r²SCAN+rVV10 gives NaCl-type AsTb a unit cell volume of 196.4 Å³ and a number of atoms in the cell of 8.
r²SCAN+U gives F2Mg5O10V6 (P4/mmm, tetragonal) a unit cell volume (Z = 1) of 232.5 Å³.
DFT-LDA gives Cd2SnGeN4 (I-4) a unit cell volume of 220.0 Å³ and a number of atoms in the cell of 16.
r2SCAN meta-GGA gives In4Ga2N3As3 (P3m1) a cell volume of 237.8 Å³ and a number of formula units Z of 1.
rSCAN predicts that zinc-blende NSc has a unit cell volume of 114.8 Å³ and a number of formula units Z of 4.
HSE06+D3 predicts that O23Pb24Te (Amm2, orthorhombic) has a unit-cell volume (96 atoms) of 1956 Å³ and a volume per atom of 20.38 Å³.
GGA-PBEsol predicts that In2GaN3 (P-3m1) has a cell volume of 69.15 Å³ and a number of atoms in the cell of 6.
r2SCAN meta-GGA predicts that As2Ni4Y (P4_2/mnm, tetragonal) has a unit cell volume (14 atoms) of 194.2 Å³ and a volume per atom of 13.87 Å³.